Calculations on amorphous Hf0.68Si0.21La0.11O1.94 with r²SCAN+rVV10 (remark: a learned potential made the glass) yield a Cahill-Pohl minimum thermal conductivity at 300 K of 0.87 W/(m·K), a Cahill-Pohl lower limit to the thermal conductivity at high T of 0.95 W/(m·K), a longitudinal sound velocity of 4.64 km s⁻¹ and a shear wave speed of 2.42 km s⁻¹.
Calculations on amorphous Hf0.57Ta0.29Zr0.14O2.15 with r²SCAN+rVV10 (remark: a learned potential made the glass) yield a Cahill-Pohl minimum thermal conductivity at 300 K of 0.87 W/(m·K), a Cahill-Pohl lower limit to the thermal conductivity at high T of 0.96 W/(m·K), a longitudinal sound velocity of 4.60 km s⁻¹ and a shear wave speed of 2.44 km s⁻¹.
Calculations on amorphous Ge0.25Sb0.18S0.57 with r²SCAN+rVV10 (remark: a learned potential made the glass; its conductivities tend to be high) yield a Cahill-Pohl minimum thermal conductivity at 300 K of 0.36 W/(m·K), a Cahill-Pohl lower limit to the thermal conductivity at high T of 0.37 W/(m·K), a longitudinal sound velocity of 2.82 km s⁻¹ and a shear wave speed of 1.58 km s⁻¹.
With r²SCAN+rVV10, we obtain for amorphous Al52Ti35Ta13 oxide (remark: a learned potential made the glass) a Cahill-Pohl minimum thermal conductivity at 300 K of 1.2 W/(m·K), a Cahill-Pohl lower limit to the thermal conductivity at high T of 1.5 W/(m·K), a longitudinal sound velocity of 6.48 km s⁻¹ and a shear wave speed of 3.58 km s⁻¹.
With r²SCAN+rVV10, we obtain for amorphous Si0.71Ge0.15Al0.14O1.93 (remark: a learned potential made the glass) a Cahill-Pohl minimum thermal conductivity at 300 K of 0.95 W/(m·K), a Cahill-Pohl lower limit to the thermal conductivity at high T of 1.1 W/(m·K), a longitudinal sound velocity of 5.35 km s⁻¹ and a shear wave speed of 3.13 km s⁻¹.
Calculations on amorphous Al0.45Si0.25Ge0.19La0.11O1.72 with r²SCAN+rVV10 (remark: a learned potential made the glass) yield a Cahill-Pohl minimum thermal conductivity at 300 K of 1.1 W/(m·K), a Cahill-Pohl lower limit to the thermal conductivity at high T of 1.2 W/(m·K), a longitudinal sound velocity of 5.63 km s⁻¹ and a shear wave speed of 3.21 km s⁻¹.
Calculations on amorphous Ga0.29Ge0.38Se0.33 with r²SCAN+rVV10 (remark: a learned potential made the glass; its conductivities tend to be high) yield a Cahill-Pohl minimum thermal conductivity at 300 K of 0.53 W/(m·K), a Cahill-Pohl lower limit to the thermal conductivity at high T of 0.56 W/(m·K), a longitudinal sound velocity of 3.89 km s⁻¹ and a shear wave speed of 2.25 km s⁻¹.
Calculations on amorphous C-H (8 at.% H, balance C, 3.156 g/cc) with r²SCAN+rVV10 (remark: a learned potential made the glass; the glass is under strong stress) yield a Cahill-Pohl minimum thermal conductivity at 300 K of 1.8 W/(m·K), a Cahill-Pohl lower limit to the thermal conductivity at high T of 6.2 W/(m·K), a longitudinal sound velocity of 16.1 km s⁻¹ and a shear wave speed of 10.2 km s⁻¹.
Calculations on amorphous hafnium germanium oxide (Ge/(Hf+Ge) = 0.05) with r²SCAN+rVV10 (remark: a learned potential made the glass) yield a Cahill-Pohl minimum thermal conductivity at 300 K of 0.90 W/(m·K), a Cahill-Pohl lower limit to the thermal conductivity at high T of 0.99 W/(m·K), a longitudinal sound velocity of 4.62 km s⁻¹ and a shear wave speed of 2.44 km s⁻¹.
Calculations on amorphous Ta0.52Ba0.19Ti0.17Ge0.12O2.07 with r²SCAN+rVV10 (remark: a learned potential made the glass) yield a Cahill-Pohl minimum thermal conductivity at 300 K of 0.72 W/(m·K), a Cahill-Pohl lower limit to the thermal conductivity at high T of 0.77 W/(m·K), a longitudinal sound velocity of 3.95 km s⁻¹ and a shear wave speed of 2.13 km s⁻¹.
Calculations on amorphous Si0.37Al0.35La0.28O1.69 with r²SCAN+rVV10 (remark: a learned potential made the glass) yield a Cahill-Pohl minimum thermal conductivity at 300 K of 0.98 W/(m·K), a Cahill-Pohl lower limit to the thermal conductivity at high T of 1.1 W/(m·K), a longitudinal sound velocity of 5.47 km s⁻¹ and a shear wave speed of 2.92 km s⁻¹.
Calculations on amorphous In0.64Zn0.22Sn0.14Ox with r²SCAN+rVV10 (remark: a learned potential made the glass) yield a Cahill-Pohl minimum thermal conductivity at 300 K of 0.90 W/(m·K), a Cahill-Pohl lower limit to the thermal conductivity at high T of 1.0 W/(m·K), a longitudinal sound velocity of 5.05 km s⁻¹ and a shear wave speed of 2.46 km s⁻¹.